Q: What does r²SCAN+U give for Sr₃Ca₅Mn₇FeO₂₄ (#8)?
A: The magnetic moment is 7.00 μB per formula unit.

Task: estimate the r²SCAN+rVV10 result for CoCu2 (P-62m) (remark: another spin order may be lower).
Answer: total spin moment per formula unit 1.77 μB

Task: estimate the r²SCAN result for Ta₃NbC₂ (#156).
Answer: total magnetic moment 0.00 μB/formula unit

Task: estimate the r²SCAN result for Li₂CdAl (#51).
Answer: M_tot per f.u. 0.00 Bohr magnetons

Q: What does WC give for Pt2MnGa (Fm-3m) (remark: another spin order may be lower)?
A: The magnetic moment is 4.06 μB/formula unit.

Task: estimate the r²SCAN result for Nb8V2W (C2/m).
Answer: magnetic moment 0.00 μB/formula unit

Task: estimate the r²SCAN result for HfCrAl6 (P4/mmm).
Answer: magnetic moment 0.00 μB/formula unit

Q: What does BEEF-vdW give for CrMnO2F2 (Cmmm) (remark: another spin order may be lower)?
A: The total magnetic moment is 7.00 μB per formula unit.

Q: What does r²SCAN give for ThFe2SiC (Cmcm)?
A: The magnetic moment is 0.00 μB per formula unit.

Q: What does r²SCAN give for Mn₂Co₃Al (#164) (remark: the magnetic order is undecided)?
A: The net magnetic moment is 8.03 μB/formula unit.

Q: What does HSEsol give for PdPtS₂ (#84)?
A: The magnetic moment is 0.00 μB per formula unit.

Q: What does OFR2 give for Fe₆Si (#166)?
A: The magnetic moment is 12.46 μB/formula unit.

Task: estimate the r²SCAN result for Ta3W2Ni4 (P4/mmm).
Answer: net moment per formula unit 0.00 μB

Q: What does r²SCAN give for LuPtGa (#62)?
A: The magnetic moment per formula unit is 0.00 μB.

Task: estimate the r²SCAN result for Ra₂LuSbO₆ (#225).
Answer: total spin moment 0.00 μB/formula unit

Task: estimate the r²SCAN+rVV10 result for LiEr₃In₄ (#229) (remark: 4f moments left out).
Answer: magnetic moment 0.00 μB/formula unit

Q: What does r²SCAN give for SrLaPt₂Si₂ (#44)?
A: The magnetic moment is 0.00 μB per formula unit.

Task: estimate the r²SCAN result for Ti₂V₃CrB₂C₄ (#59).
Answer: magnetic moment 0.00 μB per formula unit

Q: What does r²SCAN give for Be₄MoO₇ (#186)?
A: The total magnetic moment is 0.00 μB/formula unit.

Task: estimate the EV93 result for MgHg₂MnTe₄ (#115) (remark: not the ground state).
Answer: magnetic moment 5.00 μB/formula unit

Q: What does r²SCAN+U give for NiWF₆ (#148)?
A: The magnetic moment per formula unit is 0.00 μB.

Task: estimate the r²SCAN result for TiNb₃O₄ (#164).
Answer: magnetic moment 0.00 μB per formula unit

Q: What does r²SCAN+rVV10 give for Pb4CdTe5 (R-3m)?
A: The magnetic moment is 0.00 μB per formula unit.

Task: estimate the r²SCAN result for TiW₂CrN₄ (#187) (remark: doubtful; another spin order may be lower).
Answer: magnetic moment per formula unit 2.1 μB

Task: estimate the GGA-PBEsol result for BaSrFe2N6 (Fm-3m) (remark: another spin order may be lower).
Answer: magnetic moment per formula unit 5.95 μB

Q: What does WC give for Fe₂CoCu (#139)?
A: The magnetic moment is 6.54 μB per formula unit.

Q: What does r²SCAN+rVV10 give for SrGaSbO (#62)?
A: The total magnetic moment is 0.00 μB/formula unit.

Q: What does r²SCAN+rVV10 give for Mg₂Cu₃O₅ (#44) (remark: another spin order may be lower)?
A: The magnetic moment is 3.0 μB per formula unit.

Q: What does r²SCAN+rVV10 give for Na₁₀Ba₂O₇ (#164)?
A: The net moment is 0.00 μB/formula unit.

Q: What does TASK give for Sr₂CrTaO₆ (#127) (remark: not the ground state)?
A: The magnetic moment is 3.00 μB per formula unit.

Q: What does r²SCAN give for ScMgTi2N (P4/mmm)?
A: The net magnetic moment is 0.00 μB per formula unit.

Task: estimate the r²SCAN result for TlAlF₆ (#74).
Answer: magnetic moment 0.00 μB per formula unit